{"compound": "Hf-Ir-Pd-Ga compound HfIrPdGa", "space_group": "No. 216", "method": "r²SCAN", "cell volume [Å³]": 255.2, "number of formula units Z": 4}
{"compound": "calcium vanadium oxide CaVO3", "space_group": "No. 63", "method": "GGA-PBEsol", "conventional cell volume [Å³]": 330.2, "number of formula units Z": 4}
{"compound": "lanthanum scandium oxide La4Sc2O9", "space_group": "No. 164", "method": "MACE-MPA-0 (machine-learned potential)", "volume of the conventional unit cell [Å³]": 222.5, "number of atoms in the cell": 15}
{"compound": "Pt-Pd-Tl-Cd compound Pt3Pd6TlCd2", "space_group": "No. 12", "method": "SOGGA", "unit cell volume [Å³]": 374.8, "number of formula units Z": 2}
{"compound": "ordered Sn0.75Ge0.25Te", "space_group": "No. 38", "method": "rVV10", "remark": "doubtful: it relaxed to a cell whose proportions differ from the given one's by over 8%", "unit cell volume [Å³]": 532.7, "number of atoms in the cell": 16}
{"compound": "Y3Ge3Si2", "space_group": "No. 189", "method": "r²SCAN", "unit cell volume (8 atoms) [Å³]": 166.8, "volume per atom [Å³]": 20.85}
{"compound": "PbTiTeO6", "space_group": "No. 188", "method": "GGA-PBEsol", "cell volume V [Å³]": 252.7, "number of atoms in the cell": 18}
{"compound": "In2Al2PAs3", "space_group": "Cm", "method": "SCAN+rVV10", "volume of the conventional unit cell (16 atoms) [Å³]": 392.1}
{"compound": "Ga4Al2SbP2N3", "space_group": "No. 6", "method": "PET-MAD-S 1.6 (machine-learned potential)", "unit cell volume [Å³]": 195.0, "number of formula units Z": 1}
{"compound": "zincblende GaP", "method": "BLYP", "volume of the conventional unit cell [Å³]": 175.4, "number of atoms in the cell": 8}
{"compound": "potassium sodium aluminum oxide K2NaAlO3", "space_group": "No. 12", "method": "r²SCAN", "unit cell volume [Å³]": 433.4, "number of formula units Z": 4}
{"compound": "Mn-Co-Pt-Au compound MnCoPtAu", "space_group": "No. 47", "method": "PET-OMat-S (machine-learned potential)", "remark": "not the ground state", "unit-cell volume [Å³]": 116.5, "number of atoms in the cell": 8, "volume per atom [Å³]": 14.57}
{"compound": "Y-Hf-Ru-Ir compound Y2Hf2Ru3Ir", "space_group": "No. 107", "method": "r²SCAN", "unit cell volume (16 atoms) [Å³]": 292.0}
{"compound": "potassium palladium sulfide K2PdS2", "space_group": "No. 71", "method": "r²SCAN", "volume of the unit cell [Å³]": 241.3, "number of atoms in the cell": 10, "volume per atom [Å³]": 24.13}
{"compound": "GdOI", "space_group": "Pmmn", "method": "r2SCAN+rVV10", "unit cell volume (6 atoms) [Å³]": 165.1, "volume per atom [Å³]": 27.51}
{"compound": "ordered ZnSe0.8Te0.2", "space_group": "No. 119", "method": "PET-MAD-S 1.6 (machine-learned potential)", "unit-cell volume (20 atoms) [Å³]": 476.6}